r2SCAN+rVV10 gives melt-quenched amorphous SiN:H (68 at.% Si, 12 at.% N and 20 at.% H, mass density 2.154 g cm⁻³) (remark: a learned potential made the glass) a vibrational entropy at 300 K of 1.90 k_B per atom and a zero-point energy of 101 meV/atom. r2SCAN meta-GGA predicts that TiZnSn in Cmmm has an energy above hull of 62 meV/atom, a cohesive energy of 3.36 eV/atom, a states at Fermi level of 0.51 per eV per atom, an unenhanced Sommerfeld coefficient of 3.60 mJ/(mol K²), a density of 7.30 g/cm³ and a formation energy with spin-orbit coupling of -0.223 eV/atom. r2SCAN+U predicts that CaVF4 in C2/c has an isochoric heat capacity (50 K) of 18.6 J/(mol K), an isochoric heat capacity (100 K) of 60.6 J/(mol K), an isochoric heat capacity (200 K) of 109.8 J/(mol K), an isochoric heat capacity (298 K) of 128.4 J/(mol K), an isochoric heat capacity (600 K) of 144.0 J/(mol K) and an isochoric heat capacity (1000 K) of 147.6 J/(mol K). r2SCAN+rVV10 gives Cs3SrPu2Cl9 in P-3m1 an energy above hull of 50 meV/atom, a cohesive energy of 3.98 eV/atom, a states at Fermi level of 0.04 per eV per atom, an unenhanced Sommerfeld coefficient of 1.3 mJ/(mol K²), a density of 4.08 g/cm³ and a formation energy with spin-orbit coupling of -2.370 eV/atom.